Simulation summary

formula  symmetry  functional  theoretical band gap E$_g$ [eV]
CoLiKH$_5$  Amm2  hybrid DFT (HSE06)  3.19